{"formula": "Li₂CrV(PO₄)₂(OH)₂", "sg": "P1̄", "xc": "r2SCAN+U", "formation energy [eV per atom]": -2.4}
{"formula": "LaY₂BiTa₂O₁₂", "sg": "P2/c", "xc": "PBEsol", "formation energy [eV per atom]": -2.9}
{"formula": "Zr₃Fe₄Sn₄", "sg": "Pnma", "xc": "r²SCAN", "formation energy [eV per atom]": -0.3}
{"formula": "hP12-WB2", "sg": "P63/mmc", "xc": "r²SCAN", "formation energy [eV per atom]": -0.3}
{"formula": "InTa₃B₈", "sg": "P6/mmm", "xc": "HSE06", "formation energy [eV per atom]": -0.5}
{"formula": "SrMoF₆", "sg": "P312", "xc": "r2SCAN+U", "formation energy [eV per atom]": -3.3}
{"formula": "Y₅Ge₃O", "sg": "P6₃/mcm", "xc": "r²SCAN", "formation energy [eV per atom]": -1.5}
{"formula": "K₂CuGa₃Se₆", "sg": "C2/c", "xc": "RPBE", "formation energy [eV per atom]": -0.8}